Calculated properties

O₅PdSr₂Zn in Cmc2₁, palladium vacancy defect, in equilibrium with the phases into which the crystal would decompose by r2SCAN with HSE06 band edges => defect formation energy of the -4 charge state for E_F at the valence band edge 8.47 eV
As₄Ga₄HgSe in R3m, silicon dopant on a gallium site, site 3a at 0 0 0.4, in the growth that favours it most by r2SCAN+rVV10 with HSE06 band edges => defect formation energy of the +1 charge state for E_F at the valence band edge -0.24 eV, defect formation energy of the 0 charge state for E_F at the valence band edge 0.74 eV
CaGeO₅Si in C2/c, aluminum dopant on a silicon site, in the growth that favours it most by r2SCAN with HSE06 band edges (remark: further charges may be stable) => defect formation energy of the +1 charge state for E_F at the valence band edge 2.31 eV, defect formation energy of the 0 charge state for E_F at the valence band edge 2.06 eV, defect formation energy of the -1 charge state for E_F at the valence band edge 3.48 eV
cubic ruthenium ditelluride, hydrogen in an interstitial position, in the growth that favours it most by r2SCAN with HSE06 band edges => defect formation energy of the +1 charge state for E_F at the valence band edge 0.28 eV, defect formation energy of the 0 charge state for E_F at the valence band edge 1.01 eV
Bi₄P₆Se₁₈ in P1̄, hydrogen in an interstitial position, in the growth that favours it most by r2SCAN+rVV10 with HSE06 band edges => defect formation energy of the +1 charge state for E_F at the valence band edge -0.03 eV, defect formation energy of the -1 charge state for E_F at the valence band edge 2.76 eV
Li₈PbO₆ (octalithium plumbate) in R3̄, antisite lead on the lithium sublattice, site 6c at 0 0 0.35, in the growth that favours it most by r2SCAN with HSE06 band edges (remark: further charges may be stable) => defect formation energy of the +3 charge state for E_F at the valence band edge -4.16 eV, defect formation energy of the +2 charge state for E_F at the valence band edge -2.15 eV
LaO₁₂Y₇ in C2/c, native lanthanum interstitial, in the growth that favours it most by r2SCAN with HSE06 band edges => defect formation energy of the +3 charge state for E_F at the valence band edge -8.04 eV, defect formation energy of the 0 charge state for E_F at the valence band edge 5.67 eV
AgCaSbTe₃ in P2₁/m, lithium dopant on a calcium site, in the growth that favours it most by r2SCAN+rVV10 with HSE06 band edges => defect formation energy of the 0 charge state for E_F at the valence band edge 0.40 eV, defect formation energy of the -1 charge state for E_F at the valence band edge 0.41 eV
Al₂As₃Ga in Cc, antisite arsenic on the aluminum sublattice, site 4a at 0.5 0.08 0.5, in the growth that favours it most by r2SCAN with HSE06 band edges => defect formation energy of the +2 charge state for E_F at the valence band edge 0.04 eV, defect formation energy of the +1 charge state for E_F at the valence band edge 0.64 eV, defect formation energy of the 0 charge state for E_F at the valence band edge 1.69 eV, defect formation energy of the -1 charge state for E_F at the valence band edge 3.70 eV, defect formation energy of the -2 charge state for E_F at the valence band edge 5.87 eV, defect formation energy of the -3 charge state for E_F at the valence band edge 8.42 eV
ordered Ga₀.₂₅Al₀.₇₅Sb in P4̄3m, magnesium dopant on a gallium site, in the growth that favours it most by r2SCAN+rVV10 with HSE06 band edges => defect formation energy of the 0 charge state for E_F at the valence band edge 0.90 eV, defect formation energy of the -1 charge state for E_F at the valence band edge 0.94 eV
CdCu₂S₂Se₂Sn in Fmm2, sulfur vacancy defect, in the growth that favours it most by r2SCAN with HSE06 band edges (remark: further charges may be stable) => defect formation energy of the 0 charge state for E_F at the valence band edge 1.10 eV
B₂₄CMg₂ in P4̄n2, magnesium vacancy defect, site 2c at 0 0.5 0.25, in the growth that favours it most by r2SCAN with HSE06 band edges (remark: further charges may be stable) => defect formation energy of the -1 charge state for E_F at the valence band edge 2.39 eV, defect formation energy of the -2 charge state for E_F at the valence band edge 2.60 eV
LaSbSrTe in R3m, tellurium vacancy defect, in the growth that favours it most by r2SCAN+rVV10 with HSE06 band edges (remark: further charges may be stable) => defect formation energy of the +2 charge state for E_F at the valence band edge -0.51 eV, defect formation energy of the +1 charge state for E_F at the valence band edge -0.07 eV
beta-Li3PO4 in Pmn21, O vacancy, site 2a at 0 0.82 0.83, in the growth that favours it most by r2SCAN with HSE06 band edges (remark: further charges may be stable) => defect formation energy of the +2 charge state for E_F at the valence band edge -4.15 eV, defect formation energy of the +1 charge state for E_F at the valence band edge -1.69 eV, defect formation energy of the 0 charge state for E_F at the valence band edge 1.02 eV
IrSbTe in P2₁3, nitrogen dopant on a tellurium site, in the growth that favours it most by r2SCAN with HSE06 band edges (remark: further charges may be stable) => defect formation energy of the +3 charge state for E_F at the valence band edge 4.27 eV, defect formation energy of the +2 charge state for E_F at the valence band edge 4.50 eV, defect formation energy of the +1 charge state for E_F at the valence band edge 4.64 eV, defect formation energy of the 0 charge state for E_F at the valence band edge 4.89 eV, defect formation energy of the -1 charge state for E_F at the valence band edge 5.48 eV
GeSe₄Sr₂ in Ama2, nitrogen dopant on a selenium site, site 4b at 0.25 0.08 0.81, in the growth that favours it most by r2SCAN+rVV10 with HSE06 band edges => defect formation energy of the +2 charge state for E_F at the valence band edge 2.85 eV, defect formation energy of the +1 charge state for E_F at the valence band edge 3.00 eV, defect formation energy of the 0 charge state for E_F at the valence band edge 3.32 eV, defect formation energy of the -1 charge state for E_F at the valence band edge 4.17 eV